DFT results

## Mg2CdZnS4 [Cm]
r²SCAN results
calculated density: 3.266 g/cm³
mean distance to the closest neighbouring atom: 2.403 Å
lattice constant a: 14.72 Å
unit-cell parameter b: 3.996 Å
c: 6.923 Å
conventional unit cell angle β: 117.7 °